{"formula": "CsPb4Pt", "sg": "P4/nbm, tetragonal", "xc": "PBE", "theoretical density [g cm⁻³]": 8.68, "energy above the lowest-energy combination of other phases [meV atom⁻¹]": -3, "energy of cohesion [eV/atom]": 3.20, "DOS at the Fermi level [per eV per atom]": 0.63}